Computed values

formula & symmetry & method & result \\
\hline
Cr$_{4}$Ge$_{2}$O$_{9}$ & C2, No. 5 & r2SCAN+U & ρ 5.11 g cm⁻³; E$_{hull}$ (compound itself excluded from the hull) 264 meV/atom \\
BaMg2P2 & P-3m1 & r2SCAN & ρ 3.28 g cm⁻³; E$_{hull}$ (compound itself excluded from the hull) -116 meV/atom; cohesion energy 3.58 eV/atom \\
NiMnS$_{2}$ & P$\bar{3}$m1, No. 164 & HSE06 & ρ 4.62 g cm⁻³ \\
Li3Ge & Fm-3m & PBEsol & ρ 2.65 g cm⁻³; electronic DOS g(E$_{F}$) 0.32 per eV per atom \\
InAlSiO$_{4}$ & Pna2$_{1}$, No. 33 & r2SCAN & ρ 3.66 g cm⁻³; cohesion energy 5.82 eV/atom \\
Gd$_{2}$Co$_{5}$B$_{2}$ & R$\bar{3}$m, No. 166 & r2SCAN & ρ 9.31 g cm⁻³; E$_{hull}$ (compound itself excluded from the hull) 49 meV/atom; cohesion energy 5.15 eV/atom; electronic DOS g(E$_{F}$) 0.62 per eV per atom \\
Sc$_{4}$OSe$_{5}$ & C2/m, No. 12 & r2SCAN+rVV10 & ρ 4.35 g cm⁻³; E$_{hull}$ (compound itself excluded from the hull) 147 meV/atom; cohesion energy 5.48 eV/atom \\
KTl2 & Imma & PBE & ρ 6.76 g cm⁻³; E$_{hull}$ (compound itself excluded from the hull) -3 meV/atom; cohesion energy 1.74 eV/atom; electronic DOS g(E$_{F}$) 0.72 per eV per atom \\
Rb2FeTiO4 & C2 & r2SCAN+U & ρ 2.73 g cm⁻³ \\
LuCuB$_{4}$ & Cmmm, No. 65 & r2SCAN & ρ 8.15 g cm⁻³; cohesion energy 5.91 eV/atom; electronic DOS g(E$_{F}$) 0.368 per eV per atom \\
RbCo$_{2}$P$_{2}$ & I4/mmm, No. 139 & r2SCAN+rVV10 & ρ 4.85 g cm⁻³; E$_{hull}$ (compound itself excluded from the hull) -79 meV/atom; cohesion energy 4.15 eV/atom; electronic DOS g(E$_{F}$) 0.33 per eV per atom \\
NiCu$_{2}$ZnSb$_{2}$ & R3m, No. 160 & r2SCAN & ρ 8.01 g cm⁻³; E$_{hull}$ (compound itself excluded from the hull) 57 meV/atom; cohesion energy 3.25 eV/atom; electronic DOS g(E$_{F}$) 0.35 per eV per atom \\
RaBaNH & R-3m & r2SCAN+rVV10 & ρ 6.39 g cm⁻³; E$_{hull}$ (compound itself excluded from the hull) 21 meV/atom; cohesion energy 3.38 eV/atom \\
BiAsTeSe2 & P3m1 & r2SCAN+D4 & ρ 6.68 g cm⁻³ \\
RbCaAs & P4/nmm, No. 129 & r2SCAN & ρ 3.17 g cm⁻³; E$_{hull}$ (compound itself excluded from the hull) -108 meV/atom; cohesion energy 2.94 eV/atom \\
SnOsS & Pmn2$_{1}$, No. 31 & PBEsol & ρ 10.58 g cm⁻³ \\